Computed values

monoclinic AgGeTaO5 (110) (space group C2/c), top layer O, then AgGe
functional: r²SCAN
surface energy σ: 0.9 J m-2

cubic CuAuBe4 (space group F-43m), gold-197 Mössbauer spectra
functional: r²SCAN
QS(Au): 0.00 mm/s

Ir0.5Ti0.5O2 (space group P42/mnm), random alloy
functional: r²SCAN
avg. NN spacing (Ir–O): 1.98 Å
avg. NN spacing (Ti–O): 1.96 Å

Ti10CoSnSb4 (space group I422)
functional: r²SCAN
orbital-resolved DOS at E_F for Ti 3d (eV⁻¹ per Ti atom): 0.99
orbital-resolved DOS at E_F for Co 3d (eV⁻¹ per Co atom): 0.59
orbital-resolved DOS at E_F for Sn 5s (eV⁻¹ per Sn atom): 0.009
orbital-resolved DOS at E_F for Sn 5p (eV⁻¹ per Sn atom): 0.13
orbital-resolved DOS at E_F for Sb 5s (eV⁻¹ per Sb atom): 0.006
orbital-resolved DOS at E_F for Sb 5p (eV⁻¹ per Sb atom): 0.054

cubic Cu(110)/trigonal Te(10-10) interface
functional: r²SCAN+rVV10 with HSE06 band edges
remark: this method failed a lab check: a barrier's change between two metals on one substrate
Φ_Bn: 0.08 eV
Φ_Bp: 0.34 eV

Zn2Ti2SnO7 (space group Cmcm)
functional: r²SCAN
bulk modulus K: 66 GPa

orthorhombic LaNiRhIn (space group Pmma)
functional: r²SCAN
ΔH_f: -0.6 eV atom⁻¹

rhombohedral CsMnCl3 (space group R-3m), evaluated at temperature T = 300 K
functional: r²SCAN+U+rVV10
ω at 50% κ_ph accumulation (100 nm grains): 36 1/cm
ω at 90% κ_ph accumulation (100 nm grains): 164 1/cm

tetragonal BiMgO2F (space group P4mm), p-type carriers
functional: HSE06 + SOC
Seebeck coefficient at room temperature and a carrier concentration of 1e+18 cm⁻³: 713 μV K⁻¹
Seebeck coefficient at room temperature and a carrier concentration of 1e+19 cm⁻³: 515 μV K⁻¹
Seebeck coefficient at room temperature and a carrier concentration of 1e+20 cm⁻³: 318 μV K⁻¹
Seebeck coefficient at room temperature and a carrier concentration of 1e+21 cm⁻³: 135 μV K⁻¹

monoclinic Y10Ta4O25 (space group Pm)
functional: r²SCAN shifted to the HSE06 gap
direct optical absorption onset E_onset at 1 μm⁻¹: 5.20 eV
calculated onset–gap separation (E_onset − E_gap): 0.27 eV
direct optical absorption onset E_onset at 10 μm⁻¹: 5.73 eV
direct optical absorption coefficient α at λ = 589 nm: 0.00 per μm
theoretical maximum power conversion efficiency of a 0.5 μm thick solar cell from direct absorption: 0.0 %

cubic PtSi2 (space group Fm-3m)
functional: r²SCAN
ρ_ph(300 K) along the best-conducting direction (r2SCAN): 21.16 uOhm cm
r2SCAN electrical resistivity anisotropy ratio (max/min): 1.00
Ziman resistivity ρ_e-ph at T = 77 K (r²SCAN): 3.62 uOhm cm
phonon-limited temperature coefficient of resistivity α (r2SCAN, 300 K): 0.371 % per K
r2SCAN Drude scattering time τ at room temperature: 9.0 fs
r2SCAN plasma frequency: 5.08 eV

tetragonal Al2S3, F replacing S, Wyckoff position 16h (0, 0.01, 0.08), at the chemical potential limit most favourable to the defect
functional: r²SCAN with HSE06 band edges
midgap formation energy: 0.34 eV

Fm-3m Au(100) on I4/mmm Ba3In2O6(001)
functional: r²SCAN+rVV10 with HSE06 band edges
remark: this method failed a lab check: a barrier's change between two metals on one substrate
Φ_Bn: 0.102 eV
Φ_Bp: 2.01 eV

ScPd2CuGa2 (space group P-3m1)
functional: PET-OMat-S (machine-learned potential)
remark: without LO-TO splitting
ω_max(Γ): 226 1/cm

VPd2Au2 (space group I4/mmm), (110) surface, 5.9 Å film
functional: GGA-PBEsol
WF: 5.0 eV

tetragonal RhCu4 (space group I4/m)
functional: r²SCAN
λ × mean-squared phonon energy: 41.3 meV²
logarithmic average phonon frequency ω_log in r2SCAN, including any spin-orbit correction: 16.8 meV